| Crystal | Space group | Case | Method | Remark | Result |
|---|---|---|---|---|---|
| GePd3 | Pmmn | - | vdW-DF | - | density of states within about 0.4 eV of the Fermi energy 0.457 states/eV per atom |
| Mo3S6Se2Ta | P-6m2 | - | r2SCAN+SOC | - | density of states within about 0.4 eV of the Fermi energy 0.179 states/eV per atom |
| MoNi3 | P4/mmm | - | OFR2 | - | density of states within about 0.4 eV of the Fermi energy 1.357 states/eV per atom |
| FeNiPd7 | Fmm2 | - | r2SCAN+rVV10 | - | density of states within about 0.4 eV of the Fermi energy 0.763 states/eV per atom; spin polarisation of the electronic states near the Fermi level -46.59 %; largest on-site spin moment 3.549 Bohr magnetons; alloy formation enthalpy from the Fmmm parent compounds Fe2Pd7 and Ni2Pd7 -19.82 meV/atom |
| BaIr2Sr | Pmc21 | - | mBEEF | - | density of states within about 0.4 eV of the Fermi energy 0.533 states/eV per atom |
| AlBa4Ga4Si3 | I-42m | - | PBEsol | - | density of states within about 0.4 eV of the Fermi energy 0.496 states/eV per atom; maximum zone-centre vibrational frequency of the computational cell 267.0 cm^-1 |
| MoSn2 | I4/mcm | - | r²SCAN | - | density of states within about 0.4 eV of the Fermi energy 0.441 states/eV per atom |
| Al2As2Ga3N3 | R3m | Sn_As center (next to 4 Ga), 12.5% Sn | r²SCAN | doubtful | density of states within about 0.4 eV of the Fermi energy 0.124 states/eV per atom |
| P4Re3 | P-1 | - | r²SCAN | - | density of states within about 0.4 eV of the Fermi energy 0.382 states/eV per atom |
| FeNi10Pt | C2/m | - | PBEsol | - | density of states within about 0.4 eV of the Fermi energy 1.263 states/eV per atom; spin polarisation of the electronic states near the Fermi level -58.03 %; largest on-site spin moment 2.925 Bohr magnetons |
| NbTe2 | P63/mmc | - | LDA | - | density of states within about 0.4 eV of the Fermi energy 0.668 states/eV per atom |
| La2Pd4Zn3In | P-4m2 | - | TM | - | density of states within about 0.4 eV of the Fermi energy 0.627 states/eV per atom |